{"formula": "Y2AlN3", "sg": "Pnma", "case": "(100) surface", "xc": "DFT-r2SCAN", "γ_surf [J m-2]": 1.49}
{"formula": "YbSn", "sg": "P4/mmm", "case": "(101) surface, ending in YbSn over YbSn", "xc": "DFT-r2SCAN", "γ_surf [J m-2]": 0.71}
{"formula": "ordered Mg0.5Cd0.5Te0.75Se0.25", "sg": "C2", "case": "(101)-oriented surface, terminated by Mg2Cd2Te3Se over Mg2Cd2Te3Se", "xc": "r2SCAN+rVV10", "γ_surf [J m-2]": 0.44}
{"formula": "CsRb2SiF7", "sg": "P4/mbm", "case": "(110)-oriented surface, terminated by half a layer of Cs2F2 over Rb", "xc": "DFT-r2SCAN", "γ_surf [J m-2]": 0.26}
{"formula": "Ti2InN", "sg": "P63/mmc", "case": "(0001) surface", "xc": "DFT-r2SCAN", "γ_surf [J m-2]": 1.92}
{"formula": "A15 Ta3Au", "case": "(110)-oriented surface, terminated by half a layer of Au over Ta", "xc": "DFT-r2SCAN", "γ_surf [J m-2]": 2.63}
{"formula": "Ba2GeS4", "sg": "Pnma", "case": "(010)-oriented surface, terminated by S over Ba2GeS2", "xc": "r2SCAN+rVV10", "γ_surf [J m-2]": 0.48}
{"formula": "Be3P2", "sg": "Ia-3", "case": "(111) surface", "xc": "DFT-r2SCAN", "γ_surf [J m-2]": 0.57}
{"formula": "MgAu2Bi", "sg": "P4/mmm", "case": "(110) surface, 4.8 Å film", "xc": "BEEF-vdW", "remark": "doubtful: it includes the strain energy of another functional's geometry", "γ_surf [J m-2]": 0.61}
{"formula": "In5Al7S18", "sg": "P1", "case": "(10-1) surface", "xc": "DFT-r2SCAN", "γ_surf [J m-2]": 0.49}
{"formula": "cadmium polonide", "sg": "P63mc", "case": "(10-12)-oriented surface", "xc": "DFT-PBEsol", "γ_surf [J m-2]": 0.29}
{"formula": "Mg2Pd6P", "sg": "Immm", "case": "(011)-oriented surface", "xc": "DFT-r2SCAN", "γ_surf [J m-2]": 1.36}
{"formula": "CaCu5", "sg": "P6/mmm", "case": "(21-31)-oriented surface", "xc": "DFT-r2SCAN", "γ_surf [J m-2]": 1.37}
{"formula": "Pt2ZnGa", "sg": "P4/mmm", "case": "(212) surface", "xc": "r2SCAN+rVV10", "γ_surf [J m-2]": 1.53}
{"formula": "ordered Mg0.75Zn0.25Te", "sg": "P-43m", "case": "(100)-oriented surface", "xc": "DFT-r2SCAN", "γ_surf [J m-2]": 0.53}
{"formula": "SeO2", "sg": "Pna21", "case": "(010) surface", "xc": "r2SCAN+rVV10", "γ_surf [J m-2]": 0.30}